Calculated properties

Crystal  Symmetry  Method  Remark  Magnetic moment [μB per formula unit]
vysotskite (palladium sulfide)  P4₂/m, no. 84  r2SCAN meta-GGA  -  0.00
RbTl₂Al₂F₉  P4bm, no. 100  r2SCAN meta-GGA  -  0.00
CsNb₂Te₄  Pmm2, no. 25  vdW-DF3-opt2  -  0.00
K₂BaWO₅  Imm2, no. 44  r2SCAN meta-GGA  -  0.00
RbSbTeO₆  P3̄1c, no. 163  r2SCAN meta-GGA  -  0.00
KBa₂CrNbReO₉  P6₃/mmc, no. 194  r2SCAN meta-GGA  the magnetic order is undecided  0.00
Rb3(SO4)F  P-43m  r2SCAN meta-GGA  -  0.00
ikunolite (Bi₄S₃)  R3̄m, no. 166  r²SCAN+rVV10  -  0.00